SrZn2Ga2 (space group I4/mmm, no. 139); r2SCAN; σ_abs/V for a small spherical nanoparticle in water at λ = 400–700 nm: 15 μm²/μm³; σ_abs/V for a small spherical nanoparticle in water at λ = 700–1350 nm: 7.6 μm²/μm³
Mg4ZnS4Te (space group I-4); SevenNet-l3i5 (machine-learned potential); V/N: 24.3 A^3/atom